At the r²SCAN+rVV10 level, SnAlBa₂Se₅ in Cmc2₁ shows a plasma frequency ω_p of 1.64 eV, a root-mean-square Fermi velocity of 2.53 ×10⁵ m/s, a ρ_0 × λ of 50.2 ×10⁻¹⁶ Ω m², a minimum unscreened plasma frequency of 1.34 eV, a largest intraband plasma frequency of 1.98 eV and a ρ × λ (best axis) of 35.4 ×10⁻¹⁶ Ω m². According to HSE06 + SOC, the interface of In₀.₄₃₇₅Al₀.₃₇₅Ga₀.₁₈₇₅P with GaAs grown on GaAs(001) has a valence band offset of In₀.₄₃₇₅Al₀.₃₇₅Ga₀.₁₈₇₅P with respect to GaAs of -0.702 eV, a theoretical band gap of In₀.₄₃₇₅Al₀.₃₇₅Ga₀.₁₈₇₅P of 2.15 eV and a theoretical band gap of GaAs of 1.30 eV. According to r2SCAN, Sn₂PtFeNb₂ in I4̄2d has a highest longitudinal piezoelectric constant e of 2.00 C m⁻², a maximum longitudinal piezoelectric strain constant of 15.0 pC/N, a largest piezoelectric shear constant d of 34.6 pC/N, a magnitude of the piezoelectric charge constant under hydrostatic pressure of 0.0 pC/N, an effective g_33 along the optimum direction of 39.4 mV m/N and a maximum k_t² of 4.4 %. According to r2SCAN, ScIn2Sn in P4/mmm has a nearest-neighbour spacing d(In–In) of 3.11 angstrom and a d_NN(Sc–Sn) of 3.11 angstrom. According to r2SCAN, Pb₄Mn₄W in C2/m has an E_form of 0.27 eV/atom. At the r²SCAN+rVV10 level, LuRh₂(110) on c-BN(110) (remark: this method failed a lab check: work of separation) shows a work of separation W_sep of 2.08 J/m2. At the r²SCAN + SOC level, holes in Mg2SnO4 in P4122 shows a maximum power factor per unit relaxation time (PF/τ) at 300 K of 12 ×10¹⁰ W/(m K² s) and a maximum power factor per unit relaxation time (PF/τ) at 600 K of 19 ×10¹⁰ W/(m K² s). According to r²SCAN+rVV10, PdK₂As₂Se₆ in P3̄ has a hull distance of 23 meV atom⁻¹, a cohesive energy of 3.19 eV/atom and a D_calc of 4.57 g cm⁻³. According to rVV10, Nb₂PdSe₅S in Cm has an E_form of -0.70 eV/atom. According to r²SCAN+rVV10, HfSc₃Tl₃Se₈ in R3̄m has a d_NN(Hf–Se) of 2.69 angstrom, a d_NN(Sc–Se) of 2.70 angstrom and a d_NN(Tl–Se) of 3.24 angstrom. At the LDA against the same mixture relaxed again level, Sn₃Nb₁₂Ti in Pmmm (compare: mixture) shows a formation energy with respect to competing phases (LDA) of 2 meV atom⁻¹. At the PBEsol level, Zn₃CaSe₄ in Pm shows a lowest zone-centre optic mode frequency (negative when imaginary) of 23.82 1/cm.